Simulation summary

MACE-MPA-0 (machine-learned potential) predicts that Sc3Ag2Cu (P-3m1) has a conventional cell volume (12 atoms) of 233.1 Å³.
DFT (r2SCAN) gives monoclinic PbSbSe2I (No. 12) a cell volume of 667.0 Å³, a number of formula units Z of 4 and a volume per atom of 33.35 Å³.